{"formula": "Ca3Si8P14", "sg": "P21/c", "xc": "r2SCAN", "stiffness matrix element C46 [GPa]": -8.1}
{"formula": "tetragonal ZrRuAg2", "sg": "No. 123", "xc": "PET-OMat-S (machine-learned potential)", "K0 [GPa]": 145}
{"formula": "a-Si25.4Ba9.2Al2.2O63.2", "xc": "r2SCAN+rVV10", "remark": "a learned potential made the glass", "mass density [g/cm³]": 3.192, "modulus of elasticity [GPa]": 53.192, "average cation coordination number": 4.792, "bond length (mean) [angstrom]": 2.083, "formation energy per atom [eV per atom]": -3.100}
{"formula": "tetragonal Mn6RhPt", "sg": "No. 123", "xc": "r2SCAN", "number of electrons in occupied 3d states per Mn atom": 5.6, "barycentre of the filled part of the Mn 3d band referenced to the Fermi energy [eV]": -3.47, "number of electrons in occupied 4d states per Rh atom": 8.5, "barycentre of the filled part of the Rh 4d band referenced to the Fermi energy [eV]": -2.96, "number of electrons in occupied 5d states per Pt atom": 9.1, "barycentre of the filled part of the Pt 5d band referenced to the Fermi energy [eV]": -4.23}
{"formula": "triclinic C14H14O5", "sg": "No. 2", "xc": "r2SCAN+rVV10 shifted to the HSE06 gap", "computed absorption edge offset above Eg [eV]": 0.00, "direct-transition absorption onset at α = 10 × 10⁴ cm⁻¹ [eV]": 2.85, "direct optical absorption coefficient α at λ = 589 nm [per μm]": 0.00, "ideal solar conversion efficiency of a 0.5 micron thick PV cell without phonon-assisted absorption [%]": 6.3}
{"formula": "monoclinic MnAsSe4", "sg": "No. 12", "xc": "r2SCAN+rVV10", "F_vib including zero-point energy at 50 K [meV per atom]": 28, "F_vib including zero-point energy at 100 K [meV per atom]": 24, "F_vib including zero-point energy at 200 K [meV per atom]": 4, "F_vib including zero-point energy at 298 K [meV per atom]": -28, "F_vib including zero-point energy at 600 K [meV per atom]": -168, "F_vib including zero-point energy at 1000 K [meV per atom]": -413}
{"formula": "monoclinic Ag2CdSiSeS3", "sg": "No. 8", "xc": "r2SCAN+rVV10", "cell volume per atom [Å3/atom]": 22.6}
{"formula": "AlRhF6", "sg": "R-3", "xc": "HSE06", "computed direct band gap [eV]": 4.38, "computed electronic band gap Eg with SOC included [eV]": 4.35}
{"formula": "tetragonal ZrCo2Ge2", "sg": "No. 139", "xc": "r2SCAN", "number of electrons in occupied 4d states per Zr atom": 3.0, "barycentre of the filled part of the Zr 4d band referenced to the Fermi energy [eV]": -2.49, "number of electrons in occupied 3d states per Co atom": 8.0, "barycentre of the filled part of the Co 3d band referenced to the Fermi energy [eV]": -1.97, "number of electrons in occupied 4s states per Ge atom": 1.3, "barycentre of the filled part of the Ge 4s band referenced to the Fermi energy [eV]": -9.81}
{"formula": "tetragonal CrNi3Rh12", "sg": "No. 123", "xc": "r2SCAN", "mean atoms-in-molecules (AIM) charge on Cr [e]": 1.04, "mean atoms-in-molecules (AIM) charge on Ni [e]": 0.27, "mean atoms-in-molecules (AIM) charge on Rh [e]": -0.15}
{"formula": "hexagonal Mg15Bi", "sg": "No. 187", "xc": "r2SCAN", "reflectance at 450 nm [%]": 87, "reflectance at 550 nm [%]": 86, "reflectance at 633 nm [%]": 86, "reflectance at 650 nm [%]": 86}
{"formula": "KAcRhO3", "sg": "C2/m", "xc": "HSE06", "computed electronic band gap [eV]": 0.00}
{"formula": "monoclinic Y5Pa2O12", "sg": "No. 12", "xc": "r2SCAN", "magnitude of the Pa spin magnetic moment with spin-orbit coupling [Bohr magnetons]": 0.30, "total spin moment (SOC included) [μB per formula unit]": 0.98}
{"formula": "tilasite (CaMg(AsO4)F)", "case": "Li_{Mg}", "xc": "r2SCAN with HSE06 band edges", "remark": "further charges may be stable", "(0/-1) CTL above the VBM [eV]": 1.76, "(0/-1) CTL below the CBM [eV]": 4.55}
{"formula": "monoclinic BaCuSiTe3", "sg": "No. 7", "xc": "r2SCAN+rVV10", "electron band mass [m0]": 0.99}
{"formula": "hexagonal Y4MnOS6", "sg": "No. 186", "xc": "r2SCAN", "MFA critical temperature Tc [K]": 203, "asymptotic Curie temperature [K]": -217, "spin-wave bandwidth [meV]": 20, "spin-wave velocity along the fastest direction [km s⁻¹]": 10}